Computed values

Formula; Space group; Case; Theory; Result
Ti4W2C3S3; C2/c; -; r2SCAN; "DOS(EF) (with SOC) 0.34 per eV per atom; SOC-corrected cohesive energy 6.45 eV per atom"
La2Cu2AsO2Se; P4mm; -; r2SCAN; "absorption cross section per unit volume of a small sphere in water from 400 to 700 nm 3.4 μm²/μm³; absorption cross section per unit volume of a small sphere in water from 700 to 1350 nm 12 μm²/μm³"
Au₆PtMn₂; C2/m; -; r2SCAN; "Bader partial charge averaged over Mn sites 1.07 e; Bader partial charge averaged over Pt sites -0.50 e; Bader partial charge averaged over Au sites -0.27 e"
CuLaCaGe; F4̄3m; -; r2SCAN; "mean Ca Bader volume 14.4 Å3; mean La Bader volume 23.9 Å3; mean Cu Bader volume 25.3 Å3; mean Ge Bader volume 33.3 Å3"
CaAg3Ga3; P21/m; (010) surface, 10.9 Å film; r2SCAN; theoretical band-gap energy 0.00 eV
TaTe2; R-3m; -; r2SCAN+rVV10; incompressibility 34 GPa
C₁₁H₁₁N₃S₂; P1̄; -; r2SCAN+rVV10; "K/G 2.24; longitudinal elastic wave velocity (vl) 3.69 km/s; transverse sound velocity 1.96 km/s; mean sound speed 2.19 km/s; characteristic Debye temperature Θ 301 K; minimum phonon thermal conductivity 0.90 W m-1 K-1"
Y2Au3Si; Fmmm; -; r2SCAN; "real part ε1 of the complex permittivity for 633 nm light -5.7; ε2 at 633 nm 11"
LiSr₃Be₃B₃O₉F₄; R3m; -; r2SCAN; "mean Li Bader volume 3.6 Å3; mean Sr Bader volume 16.6 Å3; mean Be Bader volume 1.3 Å3; mean B Bader volume 1.6 Å3; mean O Bader volume 15.6 Å3; mean F Bader volume 14.8 Å3"
Y3Ir2PdSn3; P-62m; -; r2SCAN; incompressibility 118 GPa
Sn₂Ge₂O₇; P1̄; -; r2SCAN shifted to the HSE06 gap; "refractive index at 589 nm at 34° to the c axis 2.01; index of refraction at 589 nm along a principal axis tilted 38° from b 2.04; index of refraction at 41° to the a-axis for a wavelength of 589 nm 2.07"
Y4Zn5Ge6; Cmc21; -; r2SCAN; "mean Y Bader volume 16.0 Å3; mean Zn Bader volume 16.0 Å3; mean Ge Bader volume 25.7 Å3"
BaBiO(AsO4); P-1; at 300 K; r2SCAN; "median free path of the heat carriers 27 nm; median group velocity of heat-carrying phonons 2.1 km/s; τ_median of heat-conducting phonons 12 ps"
GaRu₂Ca₂; Immm; -; r2SCAN; "reflectance at 450 nm 50 %; reflectance at 550 nm 54 %; reflectance at 633 nm 52 %; reflectance at 650 nm 52 %"
La2MgSnO6; P21/c; -; r2SCAN; "density of states effective mass for electrons 0.68 m_e; effective density of states for electrons at T = 300 K 1.4e+19 cm⁻³; E_CB2 − E_CB1 0.46 eV; hole effective mass 1.9 m_e; valence-band density-of-states effective mass 1.7 m_e; effective density of states in the valence band at 300 K 5.7e+19 cm⁻³"
SmTl; Pm-3m; -; r2SCAN; "samarium 5d density of states at the Fermi energy per eV per samarium atom 0.95; thallium 6s density of states at the Fermi energy per eV per thallium atom 0.036; thallium 6p density of states at the Fermi energy per eV per thallium atom 0.21"